First-principles data

When the (01-1) surface plane of ZrCa4N4 (space group P-1, no. 2) (Ca-terminated, with N and Ca beneath, from the bulk band edges) is calculated with HSE06, the surface electron affinity is 0.7 eV.
When VTiCa2O6 (space group C2/m, no. 12) is calculated with r²SCAN+U, the electron mass (normal to the bc plane) is 0.65 m_e, the electron mass (along b) is 1.3 m_e and the electron mass (along c) is 1.3 m_e.
When amorphous Hf74La26 oxynitride with 41% N is calculated with r²SCAN+rVV10 (remark: a learned potential made the glass; this method failed its lab check; its conductivities tend to be low), the Allen-Feldman thermal conductivity (600 K) is 0.869 W/(m K).
When RbNbSBr4 (space group C2) is calculated with r²SCAN+rVV10 shifted to the HSE06 gap, the computed onset above band gap is 0.20 eV, the onset of direct absorption at 10 per μm is 3.22 eV, the direct absorption at 589 nm is 0.00 per μm and the efficiency of an ideal solar cell 0.5 μm thick by direct absorption is 6.8 %.
When Ag5CuF8 (space group I-4) is calculated with r2SCAN, the gap slope with pressure is 0.2 meV/GPa, the computed gap slope with log volume is -0.01 eV, the log moment slope with log volume is 0.03 and the hydrostatic bulk modulus is 62.9 GPa.
We ran PBEsol+DMFT on Ni2W2S3Se5 (space group P3m1) (on the lattice of Sn2W2S3Se5) and found that its largest lasting moment of a d shell in the paramagnet is 0.056 μB, its largest instantaneous moment of a d shell is 1.106 μB and its mass enhancement of the quasiparticles is 1.032.
We ran r²SCAN with HSE06 band edges on the interface between LaRh3 and 6H-SiC(000-1) (remark: this method failed its lab check) and found that its electron barrier is 1.08 eV and its hole barrier is 1.83 eV.
We ran r²SCAN with HSE06 band edges on V on Ru's site in Ru3Al2Si3 (space group P-1) (site 2i at 0.04 0.29 0.42) (remark: further charges may be stable) and found that its zero phonon line (hole capture at charge -3) is 0.32 eV, its relaxation energy (hole capture at charge -3) is 0.11 eV, its emission peak if radiative (hole capture at charge -3) is 0.21 eV and its emission width at 300 K (hole capture at charge -3) is 0.18 eV.